Simulation summary

| formula | symmetry | theory | result |
|---|---|---|---|
| TlCl2Br | Cm | rev-vdW-DF2 | calculated minimum direct band gap 1.391 eV |
| MgRbCs₂Cl₅ | Immm | r2SCAN+rVV10 | DOS effective mass md* of the conduction band 0.47 mₑ; 300 K effective density of conduction-band states NC 8.2e+18 cm^-3; ΔE to next CB 0.70 eV; valence-band hole effective mass 2.6 mₑ; density-of-states mass md* for holes 4.5 mₑ; valence band effective density of states Nv at room temperature 2.4e+20 cm^-3 |
| SrCuP | P63/mmc | HSE06+SOC | intrinsic carrier concentration ni at room temperature 2.1e+16 cm^-3; intrinsic carrier concentration ni at T = 600 K 1.9e+18 cm^-3; intrinsic carrier concentration ni at T = 900 K 1.1e+19 cm^-3 |
| NiPd4Zn3 | P4/mmm | r2SCAN | ρλ along the worst axis 14.9 ×10⁻¹⁶ Ω m²; current spin polarization 43 % |